RuZnO4 (#13) by HSE06 → sizes of the largest moments within atomic spheres (Ru) 0.89 μB, sizes of the largest moments within atomic spheres (O) 0.14 μB
CdPbTeO6 (#163) by HSE06 → calculated least direct gap 2.28 eV, calculated band gap with spin-orbit coupling 2.20 eV, calculated least direct gap with spin-orbit coupling 2.28 eV
PbSnW6 (#200), 1/1 superlattice by PET-OMAD-S (machine-learned potential) → bulk modulus 243 GPa
CdPdCa (#62) by r²SCAN → volume 22.3 Å³ per atom
NpEuP2 (#166) by r²SCAN → field gradient Vzz (Eu) -2.10 ×10²¹ V/m², field gradient's asymmetry (Eu) 0.00, quadrupole coupling size (Eu) 45.8 MHz, highest NQR line (Eu) 13.7 MHz, field gradient Vzz (P) -0.60 ×10²¹ V/m², field gradient's asymmetry (P) 0.00
AgLa3O6 (#10), point defect O(i), in equilibrium with the host's decomposition products by r²SCAN with HSE06 band edges → formation energy with Fermi level at valence band top (charge 0) 1.74 eV, formation energy with Fermi level at valence band top (charge -1) 3.33 eV, formation energy with Fermi level at valence band top (charge -2) 5.26 eV
TiCeRbSe4 (#11) by r²SCAN+rVV10 → energy above hull 27 meV/atom, cohesive energy 4.67 eV/atom, density 4.57 g/cm³
V2CaK3O8 (#12) by r²SCAN → energy above hull 50 meV/atom, cohesive energy 5.14 eV/atom, density 2.87 g/cm³
Pt4ZrScSi2 (#38) by r²SCAN → quadrupole coupling size (Zr) 10.5 MHz, highest NQR line (Zr) 3.13 MHz
BiYO4 (#13) by r²SCAN with spin–orbit coupling → valence spin splitting 0.00 meV, valence spin splitting coefficient α 0.00 eV Å, conduction spin splitting 0.00 meV, conduction spin splitting coefficient α 0.00 eV Å
Y2CeLi3Se6 (#12) by r²SCAN shifted to the HSE06 gap → refractive index at long wavelengths 2.23, electronic permittivity 4.97, refractive index at 589 nm 2.31, birefringence at long wavelengths 0.078, birefringence at 589 nm 0.091, onset of direct absorption at 1 per μm 3.12 eV
AuPd2Mg8 (#12) by r²SCAN → resistivity times mean free path along worst axis 15.4 ×10⁻¹⁶ Ω m²
SnH3BCl5NSi (P21/m) by rVV10 → volume 20.8 Å³ per atom
RuZnLaBaO6 (#1) by r²SCAN → bulk modulus 151 GPa
Sc4Bi3Te (Cmmm) by PBEsol with spin–orbit coupling → resistivity at 300 K (a) 26 μΩ cm, resistivity at 300 K (b) 25 μΩ cm, resistivity at 300 K (c) 26 μΩ cm
CrK2H5 (#123) by HISS (remark: not the ground state) → elastic constant C33 72.56 GPa, elastic constant C44 14.77 GPa, highest zone-centre vibration of the computed cell 1585 cm⁻¹, largest spin moment on one atom 2.401 μB, Poisson's ratio (Hill average) 0.219, longitudinal speed of sound in a polycrystal 4.902 km/s